PBE run on trigonal intermetallic Y2Ag2MgSn (space group P3m1, no. 156) finished: cell volume V = 145.1 Å³, number of atoms in the cell = 6
PBE+D3 run on zinc blende BP (space group F-43m, no. 216) finished: unit cell volume (Z = 4) = 94.58 Å³
MACE-MPA-0 (machine-learned potential) run on rhombohedral PdPt3Te5Se3 (space group R3, no. 146) finished: conventional cell volume (hexagonal axes, Z = 3) = 831.4 Å³
PBEsol run on tetragonal SmCoSi (samarium cobalt silicide) (space group P4/nmm, no. 129) finished: cell volume V = 106.1 Å³, number of formula units Z = 2
PBE run on trigonal ordered Ba0.5Ca0.5Ga2P2 (space group P-3m1, no. 164) finished: cell volume = 228.3 Å³, number of atoms in the cell = 10, volume per atom = 22.83 Å³
PBEsol run on YZn2Al2 (space group Fmmm) finished: conventional cell volume = 356.7 Å³, number of atoms in the cell = 20, volume per atom = 17.84 Å³
WC run on monoclinic Sb2OS2 (space group C2/m, no. 12) finished: unit cell volume (20 atoms) = 420.1 Å³, volume per atom = 21.00 Å³
SevenNet-0 (machine-learned potential) run on hexagonal Co6BGe2 (space group P-62m, no. 189) finished: volume of the conventional unit cell = 97.03 Å³, number of atoms in the cell = 9
PBE run on LaLuO3 (space group P3m1) finished: unit cell volume (Z = 1) = 74.65 Å³
PBE run on tetragonal intermetallic RhAuPb4 (space group I422, no. 97) finished: unit-cell volume = 305.6 Å³, number of atoms in the cell = 12, volume per atom = 25.47 Å³
r2SCAN-L run on cubic intermetallic V3Cr (space group Fm-3m, no. 225) finished: unit cell volume = 204.3 Å³, number of atoms in the cell = 16
PBEsol run on rhombohedral In4AlN3P2 (space group R3m, no. 160) finished: conventional cell volume (hexagonal axes, Z = 3) = 536.5 Å³